With PET-OMat-S (machine-learned potential), we obtain for La6Sb2Se3S (space group C2) a wavenumber of the lowest-lying optical phonon at the Brillouin zone centre (negative if imaginary) of 64.58 cm^-1.